First-principles data

Within HSE06+D3(BJ), SiGeS4 (I4_1/a) is found to have a hole mass (harmonic mean over directions) of 0.897 m_e, a shear modulus (Hill average) of 22.63 GPa, a Young's modulus (Hill average) of 56.65 GPa, a highest zone-centre vibration of the computed cell of 614.4 cm⁻¹, an energy of mixing from GeS2 and SiS2 in the P42/nmc structure of -4.397 meV/atom and a Poisson's ratio (Hill average) of 0.252.
Within r2SCAN+D3(BJ), copper zirconium sulfide (Cu2ZrS3) (P2_1/m) (remark: doubtful) is found to have a hole mass (harmonic mean over directions) of 1.012 m_e.
barium strontium niobium oxide (Ba2Sr3Nb4O15) (P3m1) was studied in DFT-PBEsol, where its hole mass (harmonic mean over directions) equals 1.425 m_e.
Within DFT (LDA), C16H22O8 (P-1) (at 1 gigapascals) is found to have a hole mass (harmonic mean over directions) of 2.164 m_e.
Within hybrid DFT (HSE06), YAuOSe (Cmme) (remark: doubtful) is found to have a hole mass (harmonic mean over directions) of 0.299 m_e.
Within EV93, CuGaSTe (Cc) is found to have a hole mass (harmonic mean over directions) of 0.316 m_e.
Na2ZnSiSe4 (I-4) (at 2 gigapascals) was studied in TASK, where its hole mass (harmonic mean over directions) equals 0.697 m_e.
strontium hexafluorozirconate (Fm-3m) was studied in TASK (remark: doubtful), where its hole mass (harmonic mean over directions) equals 7.118 m_e.